DD-r2SCANH gives W2GaAlLu2O12 (P-3) a computed smallest direct gap of 6.015 eV.